DFT results

According to r²SCAN, Li2SbF5 in Cm, monoclinic has a lightest principal electron mass of 1.02 m0, a heaviest principal electron mass of 2.28 m0, a vertical energy gap from the conduction band edge to the next band up of 1.27 eV, a minimum CB to CB+1 separation ΔE_min around the CBM of 0.94 eV, an energy separation between the CBM and the opposite-spin conduction band edge of 0.00 eV and a minimum eigenvalue of the hole effective-mass tensor of 1.95 m0.
At the r2SCAN+rVV10 level, ordered Mg0.5Cd0.5Te in Pna2_1, orthorhombic shows a lightest principal electron mass of 0.15 m0, a heaviest principal electron mass of 0.19 m0, a vertical energy gap from the conduction band edge to the next band up of 0.53 eV, a minimum CB to CB+1 separation ΔE_min around the CBM of 0.46 eV, an energy separation between the CBM and the opposite-spin conduction band edge of 0.00 eV and a minimum eigenvalue of the hole effective-mass tensor of 1.07 m0.